First-principles data

derived from Boltzmann transport at a constant relaxation time (r2SCAN's bands fitted to HSE06's, with spin-orbit coupling), and from Boltzmann transport with scattering in proportion to the density of states (r2SCAN's bands fitted to HSE06's, with spin-orbit coupling) gives Al2Si7As2 (R3m) a Seebeck coefficient without doping at 300 K on which both models agree of -182 μV/K.
r2SCAN meta-GGA predicts that Sc4CSe3 (I4/mmm) has a permittivity at 633 nm (ε1) of 6.1 and a permittivity at 633 nm (ε2) of 3.3.
r2SCAN+rVV10 with HSE06 band edges gives P-3m1 CaCd2P2(0001) on F-43m InP(111)B a valence offset (film less substrate) of 0.829 eV and a conduction offset (film less substrate) of 1.07 eV.
r2SCAN+rVV10 with HSE06 band edges gives the point defect H_i in 3R-MoSeS (R3m) (optimal growth conditions for forming the defect) (remark: further charges may be stable) a formation energy with Fermi level at valence band top (charge +1) of 1.18 eV and a formation energy with Fermi level at valence band top (charge 0) of 2.13 eV.
r2SCAN+rVV10 predicts that NaYMo2O8 (I-4) has a net magnetic moment of 0.00 μB/atom.
r2SCAN, by a search for non-collinear orders predicts that BiCr2O5 (P2_1/c) has a net moment with spins free to turn of 0.00 μB per formula unit.
r2SCAN meta-GGA gives La4RhPd (P4/mcc) an electrons per atom (filled shells, Pd 4d) of 9.2 and a band centre from the Fermi level (filled shells, Pd 4d) of -3.34 eV.
r2SCAN+rVV10 predicts that the (211) CsSH surface (I4/m) (H termination above Cs2S2) has a surface energy of 0.27 J/m2.
r2SCAN+rVV10 predicts that AuBr2 (P-1) has a formation energy of -0.15 eV/atom.
r2SCAN meta-GGA gives SrIrSi (P2_13) a nearest neighbours (Ir–Si) of 2.33 Å and a nearest neighbours (Sr–Ir) of 3.05 Å.
r2SCAN meta-GGA predicts that V5Al3 (I4/mmm) has an electrons per atom (filled shells, V 3d) of 4.0, a band centre from the Fermi level (filled shells, V 3d) of -1.59 eV, an electrons per atom (filled shells, Al 3p) of 2.5 and a band centre from the Fermi level (filled shells, Al 3p) of -3.33 eV.
CCSD(T) embedded in RPA+ predicts that P migration by the interstitial mechanism in BN (zinc-blende, charge +1) (remark: At the highest saddle the closed shell isn't the lowest electronic state; this method missed its lab check) has a migration barrier (in all three dimensions) of 4.08 eV.